Calculated properties

crystal & space group & functional & remark & formation energy [eV/atom] \\
\hline
Sr2PtTiO6 & I4/m, No. 87 & DFT-r2SCAN & - & -2.59 \\
ZrPtGa2 & Pnma, No. 62 & r²SCAN+SOC & doubtful: it includes the strain energy of another functional's geometry & -0.83 \\
BaAl2SnO6 & P4/mmm & optB88-vdW & doubtful: it includes the strain energy of another functional's geometry & -2.58 \\
CdIn7Ga2ON9 & P1, No. 1 & DFT-r2SCAN & - & -0.29 \\
Sc4O4SeS2 & Amm2, No. 38 & DFT-r2SCAN & - & -2.95 \\
Y2Pt6B & Fm-3m, No. 225 & DFT-r2SCAN & - & -1.05 \\
TlCuHfS3 & Pnma, No. 62 & DFT-r2SCAN & - & -1.17 \\
Pt5AuSi & P4/mmm, No. 123 & DFT-r2SCAN & - & -0.30 \\
BaSr2CaS4 & P2/m, No. 10 & optB88-vdW & - & -2.53 \\
Ti6CoAg & I4/mmm, No. 139 & r²SCAN+rVV10 & - & 0.01 \\
In2STe2 & P2/m, No. 10 & DFT (LDA) & - & -0.41 \\
Lu2Ta3N4 & P63/mmc & DFT-r2SCAN & - & -1.37 \\